First-principles data

CdCu2SiTeSe3 (Cm, no. 8)
functional: r²SCAN
electron mass (normal to the ab plane): 0.12 m_e
electron mass (along b): 0.12 m_e
electron mass (along a): 0.13 m_e

Ag2GeSiSe4 (Pmn21, no. 31)
functional: r2SCAN+rVV10
electron mass (along c): 0.34 m_e
electron mass (along a): 0.51 m_e
electron mass (along b): 1.7 m_e